Calculated properties

r2SCAN meta-GGA run on Sr2Cu2In2Se3S3 (Cm) finished: unit cell volume = 536.9 Å³, number of formula units Z = 2, volume per atom = 22.37 Å³